{"formula": "orthorhombic Cr6 Ge6 Zr1", "sg": "Amm2, orthorhombic", "xc": "r2SCAN", "energy above the convex hull [meV per atom]": 6, "E_coh per atom [eV atom⁻¹]": 3.98, "density of states at the Fermi level [per eV per atom]": 0.50, "bare Sommerfeld coefficient [mJ/(mol K²)]": 15.3, "density ρ [g/cm^3]": 7.09}
{"formula": "orthorhombic B2 Ta1", "sg": "Pmmn, orthorhombic", "xc": "r2SCAN", "lowest zone-center optical phonon frequency (negative if imaginary) [cm⁻¹]": 142.1, "directionally averaged linear coefficient of thermal expansion (CTE) at 300 K [×10⁻⁶ K⁻¹]": 4.741, "macroscopic Grüneisen parameter at 300 K": 1.288, "heat capacity at constant pressure (300 K) [J/(mol K)]": 53.40, "S_298.15 [J/(mol K)]": 49.17, "observed": "B2 Ta1 (AlB2 type, P6/mmm): heat capacity 48.12 J/(mol K); B2 Ta1 (P6/mmm): linear thermal expansion coefficient 8.2 10⁻⁶/K, standard entropy 44.4 J/(mol K) (298 K)"}
{"formula": "hexagonal Ga2 Ni1 Zr6", "sg": "P6̄2m, hexagonal", "xc": "r2SCAN", "energy above the convex hull [meV per atom]": 11, "E_coh per atom [eV atom⁻¹]": 5.39, "density of states at the Fermi level [per eV per atom]": 1.07, "bare Sommerfeld coefficient [mJ/(mol K²)]": 22.59, "density ρ [g/cm^3]": 6.90}
{"formula": "alpha-rhombohedral B", "case": "P = 2.5 GPa", "xc": "r2SCAN", "S_298.15 [J/(mol K)]": 5.077, "observed": "B (phase not stated) at ambient pressure: standard entropy 5.85 J/(mol K) (298 K, crystalline)"}
{"formula": "tetragonal Bi1 Ga2 Ge1", "sg": "I4̄2d, tetragonal", "xc": "r2SCAN+rVV10", "energy above the convex hull [meV per atom]": 72, "E_coh per atom [eV atom⁻¹]": 3.10, "density of states at the Fermi level [per eV per atom]": 0.52, "bare Sommerfeld coefficient [mJ/(mol K²)]": 4.88, "density ρ [g/cm^3]": 6.53, "formation energy per atom including spin-orbit coupling [eV atom⁻¹]": 0.073}
{"formula": "Y2Au4Al", "sg": "R-3m", "xc": "r2SCAN", "energy above the convex hull [meV per atom]": 76, "E_coh per atom [eV atom⁻¹]": 4.44, "density of states at the Fermi level [per eV per atom]": 0.44, "bare Sommerfeld coefficient [mJ/(mol K²)]": 7.35, "density ρ [g/cm^3]": 11.11, "formation energy per atom including spin-orbit coupling [eV atom⁻¹]": -0.823}
{"formula": "rhombohedral Bi1 Ca2 Hf1 O6", "sg": "R3, rhombohedral", "xc": "r2SCAN", "vibrational entropy S_vib at T = 50 K [J/(mol K)]": 15, "vibrational entropy S_vib at T = 100 K [J/(mol K)]": 56, "vibrational entropy S_vib at T = 200 K [J/(mol K)]": 149, "vibrational entropy S_vib at T = 298 K [J/(mol K)]": 226, "vibrational entropy S_vib at T = 600 K [J/(mol K)]": 383, "vibrational entropy S_vib at T = 1000 K [J/(mol K)]": 507}
{"formula": "trigonal Mo3 Nb1 S7 Se1", "sg": "P3m1, trigonal", "xc": "PBEsol+DMFT", "electronic specific heat coefficient [mJ/(mol K²)]": 7.25}
{"formula": "tetragonal Be8 Ni4 Si1", "sg": "I4/m, tetragonal", "xc": "r2SCAN, harmonic", "r2SCAN ratio of the top to the bottom of the first phonon gap (1 if gapless)": 1.04, "zero-point energy (r2SCAN) [meV per atom]": 71.1, "r²SCAN-calculated S_vib at 298 K [J/(mol K)]": 209, "volumetric lattice heat capacity CV/V at 298 K from r2SCAN harmonic phonons [MJ/(m³·K)]": 3.53}
{"formula": "rhombohedral Fe8 Ta1 Zr3", "sg": "R3m, rhombohedral", "xc": "r2SCAN", "energy above the convex hull [meV per atom]": 16, "E_coh per atom [eV atom⁻¹]": 5.35, "density of states at the Fermi level [per eV per atom]": 0.62, "bare Sommerfeld coefficient [mJ/(mol K²)]": 17.4, "density ρ [g/cm^3]": 8.59, "formation energy per atom including spin-orbit coupling [eV atom⁻¹]": -0.156}
{"formula": "rhombohedral Fe3 Mn1 Ta2", "sg": "R3̄m, rhombohedral", "xc": "r2SCAN", "energy above the convex hull [meV per atom]": 18, "E_coh per atom [eV atom⁻¹]": 5.61, "density of states at the Fermi level [per eV per atom]": 0.73, "bare Sommerfeld coefficient [mJ/(mol K²)]": 10.38, "density ρ [g/cm^3]": 12.04, "formation energy per atom including spin-orbit coupling [eV atom⁻¹]": -0.094}
{"formula": "VPtS2Se2", "sg": "Pm", "case": "on the lattice of TaPtS2Se2", "xc": "PBEsol+DMFT", "electronic specific heat coefficient [mJ/(mol K²)]": 27.588}
{"formula": "a-SiAlSrON (24.2 at.% Si, 13.8 at.% Al, 3.8 at.% Sr, 29.1 at.% O and 29.1 at.% N)", "xc": "r2SCAN+rVV10", "remark": "a learned potential made the glass", "vibrational entropy at 300 K [k_B per atom]": 1.56, "zero-point energy (ZPE) [meV per atom]": 99.3}
{"formula": "YF3", "sg": "P-3c1", "xc": "a learned potential, harmonic, on a structure that the potential relaxed and DFT didn't", "upper-to-lower edge frequency ratio of the lowest phonon band gap (machine-learning potential, 1 if no gap)": 1.03, "vibrational zero-point energy calculated with a machine learning force field [meV per atom]": 52.4, "MLIP vibrational entropy S_vib at 298 K [J/(mol K)]": 89.6, "observed": "YF3 (Pnma): standard entropy 88.7 J/(mol K) (298 K)"}
{"formula": "tetragonal Fe1 Pd1 Si1", "sg": "P4/nmm, tetragonal", "xc": "r2SCAN", "energy above the convex hull [meV per atom]": 85, "E_coh per atom [eV atom⁻¹]": 4.85, "density of states at the Fermi level [per eV per atom]": 0.23, "bare Sommerfeld coefficient [mJ/(mol K²)]": 1.65, "density ρ [g/cm^3]": 8.11}
{"formula": "LaCo3Si7", "sg": "R-3c", "xc": "r2SCAN", "energy above the convex hull [meV per atom]": 133, "E_coh per atom [eV atom⁻¹]": 4.98, "density of states at the Fermi level [per eV per atom]": 0.17, "bare Sommerfeld coefficient [mJ/(mol K²)]": 4.5, "density ρ [g/cm^3]": 5.56}
{"formula": "tetragonal Ba2 Ca2 Zn1", "sg": "I4/mmm, tetragonal", "xc": "r2SCAN", "energy above the convex hull [meV per atom]": 28, "E_coh per atom [eV atom⁻¹]": 2.02, "density of states at the Fermi level [per eV per atom]": 0.83, "bare Sommerfeld coefficient [mJ/(mol K²)]": 9.75, "density ρ [g/cm^3]": 3.19}
{"formula": "tetragonal Ga1 V2", "sg": "I4/mmm, tetragonal", "xc": "PET-OMAD-S (machine-learned potential)", "lowest zone-center optical phonon frequency (negative if imaginary) [cm⁻¹]": 206.0, "directionally averaged linear coefficient of thermal expansion (CTE) at 300 K [×10⁻⁶ K⁻¹]": 8.982, "macroscopic Grüneisen parameter at 300 K": 1.502, "heat capacity at constant pressure (300 K) [J/(mol K)]": 69.69, "S_298.15 [J/(mol K)]": 83.82}
{"formula": "orthorhombic Ca2 Ga5 Pt3", "sg": "Ibam, orthorhombic", "xc": "r2SCAN", "energy above the convex hull [meV per atom]": 0.0, "E_coh per atom [eV atom⁻¹]": 4.42, "density of states at the Fermi level [per eV per atom]": 0.31, "bare Sommerfeld coefficient [mJ/(mol K²)]": 7.3, "density ρ [g/cm^3]": 9.07, "formation energy per atom including spin-orbit coupling [eV atom⁻¹]": -0.860}
{"formula": "VRhPtZn", "sg": "P4mm", "xc": "r2SCAN", "energy above the convex hull [meV per atom]": 34, "E_coh per atom [eV atom⁻¹]": 4.88, "density of states at the Fermi level [per eV per atom]": 0.39, "bare Sommerfeld coefficient [mJ/(mol K²)]": 3.64, "density ρ [g/cm^3]": 12.41, "formation energy per atom including spin-orbit coupling [eV atom⁻¹]": -0.555}
{"formula": "tetragonal Pd12 Pt1 Sn3", "sg": "P4/mmm, tetragonal", "xc": "r2SCAN", "energy above the convex hull [meV per atom]": 18, "E_coh per atom [eV atom⁻¹]": 4.41, "density of states at the Fermi level [per eV per atom]": 0.44, "bare Sommerfeld coefficient [mJ/(mol K²)]": 16.8, "density ρ [g/cm^3]": 12.05, "formation energy per atom including spin-orbit coupling [eV atom⁻¹]": -0.368}
{"formula": "TiSe2", "sg": "R-3m", "xc": "PBEsol+DMFT", "electronic specific heat coefficient [mJ/(mol K²)]": 1.773}
{"formula": "monoclinic Cl2 Pa1 Te2", "sg": "C2/m, monoclinic", "xc": "r2SCAN+rVV10", "energy above the convex hull [meV per atom]": 28, "E_coh per atom [eV atom⁻¹]": 4.37, "density of states at the Fermi level [per eV per atom]": 0.41, "bare Sommerfeld coefficient [mJ/(mol K²)]": 4.80, "density ρ [g/cm^3]": 6.05, "formation energy per atom including spin-orbit coupling [eV atom⁻¹]": -1.480}
{"formula": "hexagonal As1 Ti1", "sg": "P6̄m2, hexagonal", "case": "-2% isotropic strain within the (0001) plane", "xc": "PBEsol+DMFT", "electronic specific heat coefficient [mJ/(mol K²)]": 10.162}